DFT results

When BaLa<sub>2</sub>Pt<sub>3</sub>Sn<sub>3</sub> (R32, No. 155) is calculated with rev-vdW-DF2 (remark: doubtful: the cell and its end members may not have kept one structure), the energy of mixing ΔE<sub>mix</sub> (reference states: BaPtSn and LaPtSn, both in space group P-6m2) is 34.03 meV per atom.